DFT results

Compound	Method	Conduction band offset ΔE_c (positive if lower in the first layer) [eV]	Valence band offset ΔE_v (positive if lower in the second layer) [eV]	Computed energy gap of the first layer [eV]	Computed energy gap of the second layer [eV]
interface of Si with Si0.59375Ge0.40625 on a (001) Si0.75Ge0.25 substrate	HSE06 + spin-orbit coupling	0.296	-0.305	0.961	0.951